DFT results

| crystal | space group | method | result |
|---|---|---|---|
| Ta₃Ru₃Ge₂Si | P-6 | GGA-PBE | volume of the conventional unit cell 138.2 Å³; number of atoms in the cell 9 |
| AgAlSiO₄ | I-4 | DFT-LDA | volume of the unit cell 180.8 Å³; number of formula units Z 2 |
| Li₂O | Fm-3m | MS-PBEl | cell volume V (12 atoms) 98.55 Å³ |
| SrZnCl₄ | I4₁/a | r2SCAN meta-GGA | volume of the unit cell 609.8 Å³; number of formula units Z 4 |
| Ca₂PaN₃ | C2/c | r2SCAN meta-GGA | cell volume V (Z = 8) 737.8 Å³; volume per atom 15.37 Å³ |
| CrTi₂NbN₄ | C2/m | MACE-MPA-0 (machine-learned potential) | volume of the conventional unit cell (16 atoms) 154.0 Å³ |
| orthorhombic NiGe | Pnma | r2SCAN meta-GGA | conventional cell volume (Z = 4) 106.2 Å³ |
| Ni20AlB14 | Fm-3m | r2SCAN meta-GGA | volume of the conventional unit cell (140 atoms) 1184 Å³ |
| MgInB₂C₂ | Pmm2 | PET-OMat-S (machine-learned potential) | unit cell volume (6 atoms) 71.76 Å³ |
| CaMgAuIn | C2/m | GGA-PBEsol | conventional cell volume 372.2 Å³; number of formula units Z 4 |
| LiBaB9O15 | R-3c | optB88-vdW | unit cell volume (hexagonal axes) 1800 Å³; number of atoms in the cell 156 |
| ScAlGeSe | I-4m2 | TM | unit cell volume 316.1 Å³; number of formula units Z 4 |